Simulation summary

1. BP(110)/Cu2SiSe3(010) interface: r2SCAN+rVV10 ideal work of separation (W_sep) 1.18 J/m², shortest interatomic distance across the interface 2.03 Å, interface dipole Δ 0.53 eV
2. HfPt5Si (space group P4/mmm): DFT-r2SCAN volume 15.8 Å3/atom